We ran r2SCAN on monoclinic Ag9PdCu6 [No. 12] (far configuration) and found that its shortest distance between the two Pd atoms is 5.098 Å.